Computed values

Task: estimate the r2SCAN result for ilmenite-type silver bismuthate.
Answer: volume of the conventional unit cell (hexagonal axes) 441.6 Å³ and number of atoms in the cell 30

Q: What does PBEsol give for Ba3SrSi2O8 (Amm2)?
A: The volume of the conventional unit cell is 372.7 Å³ and the number of formula units Z is 2.

Task: estimate the MACE-MPA-0 (machine-learned potential) result for CoNiGeSi (P21/m).
Answer: volume of the conventional unit cell 101.2 Å³ and number of formula units Z 2

Q: What does r2SCAN give for Cr3TiS6 (P-31c)?
A: The volume of the conventional unit cell is 358.6 Å³, the number of formula units Z is 2 and the volume per atom is 17.93 Å³.